Computed values

Within PET-OMat-S+D3(BJ) (machine-learned potential), CuAgCdSiSe2Te2 (Ama2) is found to have an atomic volume of 26.2 Å^3/atom.